[r2SCAN] NbRuCa2O6 (P21/m): Ca 3d partial density of states at the Fermi level per eV per Ca atom = 0.008, Ru 4d partial density of states at the Fermi level per eV per Ru atom = 0.57, Nb 4d partial density of states at the Fermi level per eV per Nb atom = 0.029, O 2p partial density of states at the Fermi level per eV per O atom = 0.031
[r2SCAN] Pd2Rh3La (P6/mmm): La 5d partial density of states at the Fermi level per eV per La atom = 0.22, La 4f partial density of states at the Fermi level per eV per La atom = 0.044, Rh 4d partial density of states at the Fermi level per eV per Rh atom = 1.08, Pd 4d partial density of states at the Fermi level per eV per Pd atom = 0.40
[r2SCAN] Al4NiMg (Cmcm): Ni 3d partial density of states at the Fermi level per eV per Ni atom = 0.24, Al 3p partial density of states at the Fermi level per eV per Al atom = 0.27
[r2SCAN] HfPu3Na4S8 (R-3m): Pu 6d partial density of states at the Fermi level per eV per Pu atom = 0.31, Pu 5f partial density of states at the Fermi level per eV per Pu atom = 2.02, Hf 5d partial density of states at the Fermi level per eV per Hf atom = 0.46, S 3p partial density of states at the Fermi level per eV per S atom = 0.043
[r2SCAN] GaRu6Mn5 (Cmmm): Mn 3d partial density of states at the Fermi level per eV per Mn atom = 0.32, Ru 4d partial density of states at the Fermi level per eV per Ru atom = 0.54, Ga 4s partial density of states at the Fermi level per eV per Ga atom = 0.038, Ga 4p partial density of states at the Fermi level per eV per Ga atom = 0.23
[r2SCAN] hafnium monosulfide (P63/mmc): Hf 5d partial density of states at the Fermi level per eV per Hf atom = 0.56, S 3p partial density of states at the Fermi level per eV per S atom = 0.042
[r2SCAN] Ag2YGe2 (I4/mmm): Y 4d partial density of states at the Fermi level per eV per Y atom = 0.38, Ag 4d partial density of states at the Fermi level per eV per Ag atom = 0.042, Ge 4s partial density of states at the Fermi level per eV per Ge atom = 0.022, Ge 4p partial density of states at the Fermi level per eV per Ge atom = 0.19
[r²SCAN+U] Ti2Sr2O5 (Pbam): Sr 4d partial density of states at the Fermi level per eV per Sr atom = 0.003, Ti 3d partial density of states at the Fermi level per eV per Ti atom = 0.036, O 2p partial density of states at the Fermi level per eV per O atom = 0.003